crystal; space group; method; result
VMoCr2; No. 225; r²SCAN; "magnetisation 0.15 T; spin polarisation at Fermi level -34 %"
Li3Ce3MnSe8; No. 166; r²SCAN; "magnetisation 0.19 T; spin polarisation at Fermi level 100 %"
Ba5(AsO4)3S; P21/m; r²SCAN; magnetisation 0.031 T
V4AuGaN2; No. 187; r²SCAN; "magnetisation 0.033 T; spin polarisation at Fermi level 3 %"
CrMn2Ir; No. 123; r²SCAN; "magnetisation 0.95 T; spin polarisation at Fermi level 38 %"
(NH4)2TiF5; No. 62; r²SCAN+U+rVV10; magnetisation 0.089 T
FePt5Cu2; No. 139; r²SCAN; "magnetisation 0.55 T; spin polarisation at Fermi level -26 %"
Ba3Mn2PuO9; No. 164; r²SCAN+U; "magnetisation 0.57 T; spin polarisation at Fermi level 100 %"